Computed values

tetragonal FeCu2Ga4 (I4/mmm, #139) (-1% biaxial strain in the (100) plane) was studied in MACE-MPA-0 (machine-learned potential), where its wavenumber of the lowest-lying optical phonon at the Brillouin zone centre (negative if imaginary) equals 34.34 1/cm.